Simulation summary

formula  symmetry  theory  heat capacity at constant pressure at 300 K by a learned potential [J/(mol K)]
Ho1 In6 Tl1  #123  a learned potential, quasi-harmonic to first order, at constant pressure, on a structure that the potential relaxed and DFT didn't  205.6